Computed values

Q: What does r2SCAN give for ZnCu3Ti in Cmcm, orthorhombic?
A: The field gradient Vzz (Ti) is 0.58 ×10²¹ V/m², the field gradient's asymmetry (Ti) is 0.30, the quadrupole coupling size (Ti) is 3.47 MHz, the highest NQR line (Ti) is 0.736 MHz, the field gradient Vzz (Zn) is 1.06 ×10²¹ V/m² and the field gradient's asymmetry (Zn) is 0.35.

Task: estimate the r2SCAN+rVV10 result for Cs2AgBr3Cl in Amm2.
Answer: field gradient Vzz (Cl) 13.7 ×10²¹ V/m², field gradient's asymmetry (Cl) 0.23, quadrupole coupling size (Cl) 27.1 MHz and highest NQR line (Cl) 13.7 MHz

Q: What does r2SCAN give for In3PdBa4 in Pmm2, orthorhombic?
A: The field gradient Vzz (Pd) is -7.67 ×10²¹ V/m², the field gradient's asymmetry (Pd) is 0.16, the quadrupole coupling size (Pd) is 122 MHz and the highest NQR line (Pd) is 36.5 MHz.

Task: estimate the r2SCAN result for Ni2Sc3Si4 in C2/m, monoclinic.
Answer: field gradient Vzz (Ni) 2.03 ×10²¹ V/m², field gradient's asymmetry (Ni) 0.47, quadrupole coupling size (Ni) 7.95 MHz and highest NQR line (Ni) 4.12 MHz

Task: estimate the r2SCAN+U result for FeSnSbO6 in P42nm.
Answer: field gradient Vzz (Fe) 2.75 ×10²¹ V/m², field gradient's asymmetry (Fe) 0.17, field gradient Vzz (Sn) 5.04 ×10²¹ V/m², field gradient's asymmetry (Sn) 0.79, field gradient Vzz (Sb) -4.66 ×10²¹ V/m² and field gradient's asymmetry (Sb) 0.43

Task: estimate the r2SCAN result for LaSbO2Se in Cmcm, orthorhombic.
Answer: field gradient Vzz (Se) 1.89 ×10²¹ V/m² and field gradient's asymmetry (Se) 0.64

Task: estimate the r2SCAN+rVV10 result for C32H22As2N4O2 in P-1, triclinic.
Answer: field gradient Vzz (As) 7.12 ×10²¹ V/m², field gradient's asymmetry (As) 0.98, quadrupole coupling size (As) 53.5 MHz, highest NQR line (As) 30.7 MHz, field gradient Vzz (O) 12.6 ×10²¹ V/m² and field gradient's asymmetry (O) 0.38

Q: What does r2SCAN+rVV10 give for SnPbTlBr5 in C2/c, monoclinic?
A: The field gradient Vzz (Tl) is 9.27 ×10²¹ V/m², the field gradient's asymmetry (Tl) is 0.23, the field gradient Vzz (Pb) is 12.6 ×10²¹ V/m², the field gradient's asymmetry (Pb) is 0.60, the field gradient Vzz (Sn) is -7.42 ×10²¹ V/m² and the field gradient's asymmetry (Sn) is 0.44.

Task: estimate the r2SCAN+rVV10 result for C6H14Cl2Na2O9S2 in C2/c, monoclinic.
Answer: field gradient Vzz (Na) -0.52 ×10²¹ V/m², field gradient's asymmetry (Na) 0.05, quadrupole coupling size (Na) 1.30 MHz, highest NQR line (Na) 0.651 MHz, field gradient Vzz (S) -1.81 ×10²¹ V/m² and field gradient's asymmetry (S) 0.43

Q: What does r2SCAN give for CuHfSiP in P4/nmm, tetragonal?
A: The field gradient Vzz (Hf) is 5.59 ×10²¹ V/m², the field gradient's asymmetry (Hf) is 0.00, the quadrupole coupling size (Hf) is 456 MHz, the highest NQR line (Hf) is 97.7 MHz, the field gradient Vzz (Cu) is 1.55 ×10²¹ V/m² and the field gradient's asymmetry (Cu) is 0.00.

Q: What does r2SCAN give for Hf5In3B in P63/mcm?
A: The field gradient Vzz (In) is 9.70 ×10²¹ V/m², the field gradient's asymmetry (In) is 0.84, the quadrupole coupling size (In) is 181 MHz, the highest NQR line (In) is 28.4 MHz, the field gradient Vzz (B) is 0.62 ×10²¹ V/m² and the field gradient's asymmetry (B) is 0.00.

Task: estimate the r2SCAN result for RaBr2F8 in I-4, tetragonal.
Answer: field gradient Vzz (Br) -160 ×10²¹ V/m², field gradient's asymmetry (Br) 0.02, quadrupole coupling size (Br) 1192 MHz and highest NQR line (Br) 596 MHz

Q: What does r2SCAN give for Zn4Mn in C2/m, monoclinic?
A: The field gradient Vzz (Mn) is 1.49 ×10²¹ V/m², the field gradient's asymmetry (Mn) is 0.18, the quadrupole coupling size (Mn) is 11.9 MHz and the highest NQR line (Mn) is 3.53 MHz.

Q: What does r2SCAN give for In4Zn2Ca3 in C2/m, monoclinic?
A: The field gradient Vzz (Zn) is 9.30 ×10²¹ V/m², the field gradient's asymmetry (Zn) is 0.09, the quadrupole coupling size (Zn) is 27.4 MHz and the highest NQR line (Zn) is 8.21 MHz.

Q: What does r2SCAN give for AlPtNi2 in I-4m2, tetragonal?
A: The field gradient Vzz (Al) is -0.50 ×10²¹ V/m², the field gradient's asymmetry (Al) is 0.00, the quadrupole coupling size (Al) is 1.77 MHz and the highest NQR line (Al) is 0.532 MHz.

Task: estimate the r2SCAN result for Pt5Sr2B4 in C2/m, monoclinic.
Answer: field gradient Vzz (Sr) -2.98 ×10²¹ V/m², field gradient's asymmetry (Sr) 0.59, quadrupole coupling size (Sr) 22.0 MHz and highest NQR line (Sr) 3.56 MHz

Q: What does r2SCAN+rVV10 give for ErPuI6 in R-3?
A: The field gradient Vzz (I) is 21.8 ×10²¹ V/m², the field gradient's asymmetry (I) is 0.51, the quadrupole coupling size (I) is 363 MHz and the highest NQR line (I) is 104 MHz.

Task: estimate the r2SCAN result for BaHf(BO3)2 in R-3c.
Answer: field gradient Vzz (Ba) 1.21 ×10²¹ V/m², field gradient's asymmetry (Ba) 0.00, quadrupole coupling size (Ba) 6.91 MHz, highest NQR line (Ba) 3.45 MHz, field gradient Vzz (Hf) -1.27 ×10²¹ V/m² and field gradient's asymmetry (Hf) 0.00

Q: What does r2SCAN give for LaBN in Cmcm, orthorhombic?
A: The field gradient Vzz (La) is 11.7 ×10²¹ V/m², the field gradient's asymmetry (La) is 0.19, the quadrupole coupling size (La) is 58.1 MHz, the highest NQR line (La) is 12.4 MHz, the field gradient Vzz (B) is -1.46 ×10²¹ V/m² and the field gradient's asymmetry (B) is 0.13.

Task: estimate the r2SCAN result for Y2MgRh3 in P-3m1.
Answer: field gradient Vzz (Mg) -0.14 ×10²¹ V/m², field gradient's asymmetry (Mg) 0.00, quadrupole coupling size (Mg) 0.687 MHz and highest NQR line (Mg) 0.206 MHz

Q: What does r2SCAN+rVV10 give for KHg2RuCl8 in P-1?
A: The field gradient Vzz (K) is -1.66 ×10²¹ V/m², the field gradient's asymmetry (K) is 0.62, the quadrupole coupling size (K) is 2.43 MHz, the highest NQR line (K) is 1.29 MHz, the field gradient Vzz (Ru) is -17.8 ×10²¹ V/m² and the field gradient's asymmetry (Ru) is 0.05.

Q: What does r2SCAN give for Ga2CuLiS4 in I-4, tetragonal?
A: The field gradient Vzz (Li) is 0.035 ×10²¹ V/m², the field gradient's asymmetry (Li) is 0.00, the quadrupole coupling size (Li) is 0.034 MHz, the highest NQR line (Li) is 0.017 MHz, the field gradient Vzz (Cu) is 1.51 ×10²¹ V/m² and the field gradient's asymmetry (Cu) is 0.00.

Q: What does r2SCAN+U+rVV10 give for CoSeO3·H2O in P21/c?
A: The field gradient Vzz (Co) is 9.88 ×10²¹ V/m², the field gradient's asymmetry (Co) is 0.61, the quadrupole coupling size (Co) is 100 MHz, the highest NQR line (Co) is 20.6 MHz, the field gradient Vzz (Se) is -36.4 ×10²¹ V/m² and the field gradient's asymmetry (Se) is 0.05.

Q: What does r2SCAN give for Al2Co15Pr2 in R-3m, rhombohedral?
A: The field gradient Vzz (Al) is 0.62 ×10²¹ V/m², the field gradient's asymmetry (Al) is 0.00, the quadrupole coupling size (Al) is 2.21 MHz and the highest NQR line (Al) is 0.663 MHz.

Task: estimate the r2SCAN result for silver sulfide in Cmcm, orthorhombic.
Answer: field gradient Vzz (S) -1.47 ×10²¹ V/m², field gradient's asymmetry (S) 0.19, quadrupole coupling size (S) 2.47 MHz and highest NQR line (S) 1.24 MHz

Q: What does r2SCAN give for Ca3Hf3WN8 in R-3m?
A: The field gradient Vzz (Ca) is -3.16 ×10²¹ V/m², the field gradient's asymmetry (Ca) is 0.11, the quadrupole coupling size (Ca) is 3.12 MHz, the highest NQR line (Ca) is 0.667 MHz, the field gradient Vzz (Hf) is 10.8 ×10²¹ V/m² and the field gradient's asymmetry (Hf) is 0.69.

Task: estimate the r2SCAN result for Al6ZnPdSr2 in R-3, rhombohedral.
Answer: field gradient Vzz (Al) -1.90 ×10²¹ V/m², field gradient's asymmetry (Al) 0.23, quadrupole coupling size (Al) 6.74 MHz and highest NQR line (Al) 2.00 MHz

Q: What does r2SCAN give for NiZr3Ge3 in C2/m, monoclinic?
A: The field gradient Vzz (Ni) is -1.82 ×10²¹ V/m², the field gradient's asymmetry (Ni) is 0.81, the quadrupole coupling size (Ni) is 7.14 MHz and the highest NQR line (Ni) is 3.94 MHz.

Task: estimate the r2SCAN result for InAgRb2F6 in Fm-3m, cubic.
Answer: field gradient Vzz (Rb) 0.00 ×10²¹ V/m², field gradient Vzz (Ag) 0.00 ×10²¹ V/m², field gradient Vzz (In) 0.00 ×10²¹ V/m², field gradient Vzz (F) 8.59 ×10²¹ V/m² and field gradient's asymmetry (F) 0.00

Q: What does r2SCAN give for CuPt12Mg3 in P4/mmm, tetragonal?
A: The field gradient Vzz (Cu) is -0.12 ×10²¹ V/m², the field gradient's asymmetry (Cu) is 0.00, the quadrupole coupling size (Cu) is 0.629 MHz and the highest NQR line (Cu) is 0.315 MHz.

Task: estimate the r2SCAN+rVV10 result for NbKCsSe2S in C2/m, monoclinic.
Answer: field gradient Vzz (S) -2.42 ×10²¹ V/m², field gradient's asymmetry (S) 0.14, quadrupole coupling size (S) 4.05 MHz and highest NQR line (S) 2.03 MHz

Task: estimate the r2SCAN result for Na3TlN4O12 in R32, rhombohedral.
Answer: field gradient Vzz (Na) -0.22 ×10²¹ V/m², field gradient's asymmetry (Na) 0.62, quadrupole coupling size (Na) 0.546 MHz, highest NQR line (Na) 0.290 MHz, field gradient Vzz (Tl) -5.64 ×10²¹ V/m² and field gradient's asymmetry (Tl) 0.00